Simulation summary

* BiGaF6 (space group R-3): r²SCAN Ga quadrupolar coupling constant CQ (absolute value) 2.31 MHz, highest-frequency Ga NQR line 1.15 MHz, fluorine electric field gradient (Vzz) 10.9 ×10²¹ V/m², η of the EFG at F 0.27
* TlSnBrF2 (space group P21/m): r2SCAN+rVV10 Br quadrupolar coupling constant CQ (absolute value) 40.7 MHz, highest-frequency Br NQR line 20.4 MHz
* Mg₂ZrZn (space group Pmma): r²SCAN Zn quadrupolar coupling constant CQ (absolute value) 10.5 MHz, highest-frequency Zn NQR line 2.92 MHz
* Nb₄MoMn (space group P4/mmm): r²SCAN Mn quadrupolar coupling constant CQ (absolute value) 22.3 MHz, highest-frequency Mn NQR line 6.70 MHz
* Sr2Ag2TeSF2 (space group P4mm): r²SCAN S quadrupolar coupling constant CQ (absolute value) 2.32 MHz, highest-frequency S NQR line 1.16 MHz, fluorine electric field gradient (Vzz) 0.34 ×10²¹ V/m², η of the EFG at F 0.79
* Sr₂PdCu₂ (space group C2/c): r²SCAN Pd quadrupolar coupling constant CQ (absolute value) 144 MHz, highest-frequency Pd NQR line 42.2 MHz, copper electric field gradient (Vzz) 7.02 ×10²¹ V/m², η of the EFG at Cu 0.10, Cu quadrupolar coupling constant CQ (absolute value) 37.3 MHz, highest-frequency Cu NQR line 18.7 MHz
* CaY3Mg4 (space group P4/mmm): r²SCAN Mg quadrupolar coupling constant CQ (absolute value) 1.23 MHz, highest-frequency Mg NQR line 0.328 MHz
* KCuPaS₄ (space group P2₁/m): r²SCAN Cu quadrupolar coupling constant CQ (absolute value) 24.0 MHz, highest-frequency Cu NQR line 13.4 MHz
* SrZn2WN4 (space group I-42m): r²SCAN N quadrupolar coupling constant CQ (absolute value) 1.68 MHz, highest-frequency N NQR line 1.56 MHz
* Tb₃Mn₃Ga₂Si (space group P-62m): r²SCAN Ga quadrupolar coupling constant CQ (absolute value) 12.8 MHz, highest-frequency Ga NQR line 7.24 MHz, silicon electric field gradient (Vzz) -0.70 ×10²¹ V/m², η of the EFG at Si 0.42
* BiNiTeO₆ (space group P-31c): r2SCAN+U O quadrupolar coupling constant CQ (absolute value) 7.11 MHz, highest-frequency O NQR line 2.01 MHz
* lanthanum nickel dicarbide (LaNiC₂) (space group Amm2): r²SCAN Ni quadrupolar coupling constant CQ (absolute value) 11.2 MHz, highest-frequency Ni NQR line 5.62 MHz, carbon electric field gradient (Vzz) -3.35 ×10²¹ V/m², η of the EFG at C 0.25
* CsBaSbF₆ (space group P3): r²SCAN Ba quadrupolar coupling constant CQ (absolute value) 108 MHz, highest-frequency Ba NQR line 53.9 MHz, antimony electric field gradient (Vzz) -22.7 ×10²¹ V/m², η of the EFG at Sb 0.00, Sb quadrupolar coupling constant CQ (absolute value) 298 MHz, highest-frequency Sb NQR line 89.3 MHz
* Hf₂NbRu₅B₂ (space group P4/mbm): r²SCAN Nb quadrupolar coupling constant CQ (absolute value) 6.91 MHz, highest-frequency Nb NQR line 1.15 MHz, boron electric field gradient (Vzz) 0.04 ×10²¹ V/m², η of the EFG at B 0.78, B quadrupolar coupling constant CQ (absolute value) 0.041 MHz, highest-frequency B NQR line 0.022 MHz
* InSn₄Bi (space group C2/m): r²SCAN Bi quadrupolar coupling constant CQ (absolute value) 130 MHz, highest-frequency Bi NQR line 21.7 MHz
* Zr₃CuZn₂ (space group P4/mmm): r²SCAN Zn quadrupolar coupling constant CQ (absolute value) 1.44 MHz, highest-frequency Zn NQR line 0.431 MHz